Calculated properties

We ran DFT (PBE) on LuCo2P2 (No. 139) and found that its net magnetic moment is 0.01 μB/formula unit.
We ran r2SCAN meta-GGA on Fe17Ni12 (No. 217) and found that its total magnetic moment is 57.74 μB per formula unit.
We ran r2SCAN meta-GGA on Cr2Cu5Ga3 (No. 11) and found that its net magnetic moment is 0.28 μB/formula unit.
We ran r2SCAN meta-GGA on Na2Li8O5 (No. 139) and found that its net moment m per formula unit is 0.00 μ_B.
We ran DFT (PBEsol) on Co3Si (P63/mmc) and found that its magnetic moment is 0.00 μB per formula unit.
When PrMgGe (I4/mmm) is calculated with r2SCAN meta-GGA (remark: 4f moments left out), the total magnetic moment is 0.00 μB per formula unit.
When TiWN2 (No. 194) is calculated with r2SCAN meta-GGA, the total magnetic moment is 0.00 μB/formula unit.
When TiFeTe4 (No. 10) is calculated with rVV10, the total magnetic moment is 0.00 μB/formula unit.
We ran DFT-LDA on Co3Ag (P-6m2) (remark: another spin order may be lower) and found that its net moment m per formula unit is 4.64 μ_B.
We ran r2SCAN+rVV10 on Cd2SiS4 (I-42m) and found that its total spin moment per formula unit is 0.00 μB.
We ran HSEsol on InGaTe2 (No. 140) and found that its magnetic moment is 0.00 μB/formula unit.
We ran LAK on RbFeF6 (No. 166) (remark: another spin order may be lower) and found that its magnetic moment is 3.00 μB/formula unit.
We ran r2SCAN meta-GGA on NaCl-type protactinium nitride and found that its magnetic moment is 0.00 μB per formula unit.
When Heusler Co2TiGa is calculated with MS2 (remark: in its own antiferromagnetic order), the total magnetic moment is 0.00 μB per formula unit.
We ran r2SCAN meta-GGA on CsSc4FePtTe2 (No. 123) (remark: the magnetic order is undecided) and found that its total magnetic moment is 0.84 μB/formula unit.
We ran DFT (PBE) on Re3Si4As3 (Im-3m) and found that its total spin moment is 0.00 μB/formula unit.
When BaPuBr4 (No. 15) is calculated with r2SCAN+rVV10, the total spin moment is 6.0 μB/formula unit.
We ran r2SCANh on Hf3O3N2 (Cmcm) and found that its magnetic moment per formula unit is 0.00 μB.
When AgFe2SbTe4 (No. 42) is calculated with HSE06 hybrid DFT (remark: not the ground state), the magnetic moment per formula unit is 8.0 μB.
We ran r2SCAN+rVV10 on LiZrTe2 (No. 164) and found that its total spin moment per formula unit is 0.00 μB.
When YbHfTa2Ge2 (No. 99) is calculated with r2SCAN meta-GGA (remark: the magnetic order is undecided), the net magnetic moment is 1.13 μB/formula unit.
When NaLaTi2O6 (sodium lanthanum titanate) (No. 155) is calculated with r2SCAN+rVV10, the net moment m per formula unit is 0.00 μ_B.
We ran r2SCAN meta-GGA on KMnVF6 (No. 149) (remark: another spin order may be lower) and found that its magnetic moment is 7.00 μB per formula unit.
We ran vdW-DF-cx on Ba2PaN2 (No. 164) and found that its total spin moment is 0.00 μB/formula unit.
We ran r2SCAN+rVV10 on BiInHf2Ti4O16 (No. 13) and found that its total magnetic moment is 0.00 μB/formula unit.
When CrCo7Ga16 (P4/mmm) is calculated with r2SCAN meta-GGA, the net moment m per formula unit is 0.00 μ_B.
We ran r2SCAN meta-GGA on Mg2AlB4O (No. 166) and found that its magnetic moment is 0.00 μB per formula unit.
When Pt3GeSe5 (No. 8) is calculated with r2SCAN+rVV10, the total magnetic moment per formula unit is 0.00 μB.
When CsNaO (No. 166) is calculated with r2SCAN+rVV10, the magnetic moment is 0.00 μB per formula unit.
We ran rVV10 on YbVO4 (I41/amd) and found that its magnetic moment is 1.00 μB/formula unit.
When γ′-gallium selenide (No. 166) is calculated with r2SCAN+rVV10, the total spin moment is 0.00 μB/formula unit.
We ran r2SCAN meta-GGA on SmBi2O4Cl (P4/mmm) (remark: doubtful: the cell isn't fully relaxed; other calculations of this phase find no net moment) and found that its total spin moment is 5.00 μB/formula unit.